When TiZr2Ba3O9 (space group P-3m1) is calculated with r2SCAN, the hole effective mass mh* in the (001) plane is 2.0 m_e and the mh* (∥ c) is 2.1 m_e.

We ran PBEsol on Ge4S2SeTe (space group C2/m) and found that its ΔHf is -0.20 eV/atom.